Simulation summary

| Crystal | Symmetry | Method | Result |
|---|---|---|---|
| SrGa2Sn3 | Pnma | r2SCAN | cell volume (Z = 4) 672.0 Å³; volume per atom 28.00 Å³ |
| NaMg2AlS4 | I-42m | rSCAN | cell volume (16 atoms) 362.0 Å³ |
| cubic CsSnCl3 | Pm-3m | PBE | cell volume (Z = 1) 178.6 Å³ |
| CsSnF3 | Pm-3m | PBE | cell volume (5 atoms) 112.3 Å³ |
| CuRhTeSe3 | P2_1 | r2SCAN | cell volume (Z = 2) 240.7 Å³ |
| AcGaF6 | R-3m | r2SCAN | cell volume (hexagonal axes) 306.7 Å³; number of atoms in the cell 24 |
| MgHgS2 | Cm | LDA | cell volume (8 atoms) 167.3 Å³ |
| SrZnSn2O6 | R3 | HSE06 | cell volume (hexagonal axes, 30 atoms) 371.7 Å³ |
| ZnScGaO4 | P2/m | r2SCAN | cell volume (14 atoms) 158.3 Å³ |
| BiInTe3 | P3m1 | r²SCAN+rVV10 | cell volume (Z = 1) 181.9 Å³ |
| NaAlTe3 | Pnma | r²SCAN+rVV10 | cell volume 650.2 Å³; number of atoms in the cell 20; volume per atom 32.51 Å³ |
| Pr2Te4O11 | C2/c | r2SCAN | cell volume 1070 Å³; number of formula units Z 4 |
| Ca2Ga3 | Immm | r2SCAN | cell volume (10 atoms) 229.7 Å³ |
| Er2AlSi2 | Immm | r2SCAN | cell volume 196.5 Å³; number of atoms in the cell 10; volume per atom 19.65 Å³ |
| TiAlSb | I4/mmm | r2SCAN | cell volume (12 atoms) 233.8 Å³ |
| Mg4Ge3Se5Te2 | R3m | HSE06 | cell volume (hexagonal axes, Z = 3) 951.8 Å³ |
| BeScBr | P-3m1 | r²SCAN+rVV10 | cell volume 119.6 Å³; number of atoms in the cell 6 |
| Y2NiPtGa4 | Amm2 | r2SCAN | cell volume 284.2 Å³; number of formula units Z 2 |
| CrO(PO4) | Pnma | r²SCAN+rVV10 | cell volume 322.3 Å³; number of formula units Z 4; volume per atom 11.51 Å³ |
| CaLa2Te3 | P-3m1 | LDA | cell volume 188.1 Å³; number of formula units Z 1; volume per atom 31.35 Å³ |
| Zn4As2IBr | I-4 | PBEsol | cell volume 408.0 Å³; number of formula units Z 2 |
| K4HClBr2 | P2/m | HSE06 | cell volume 261.8 Å³; number of formula units Z 1; volume per atom 32.72 Å³ |
| Ag2AlInTe4 | C2 | r2SCAN | cell volume 517.5 Å³; number of atoms in the cell 16 |
| Ni2B | I4/mcm | LDA | cell volume 99.36 Å³; number of atoms in the cell 12 |